Calculated properties

At the SOGGA level, Ta3Mo5 (Im-3m) shows a cell volume V (16 atoms) of 255.7 Å³. According to r2SCAN+rVV10, gold has a volume of the conventional unit cell of 69.40 Å³ and a number of atoms in the cell of 4.